Task: estimate the r2SCAN result for intermetallic Pd3HgTlPb [P-6m2].
Answer: cell volume 128.8 Å³ and number of atoms in the cell 6

Task: estimate the AM05 result for cubic perovskite NbO3Sr.
Answer: cell volume (5 atoms) 65.02 Å³